pyrochlore neodymium tin oxide; DD-RSH-CAM (remark: 4f levels left out); calculated band-gap energy 5.6 eV [measured: band gap = 3.5 eV (pyrochlore)]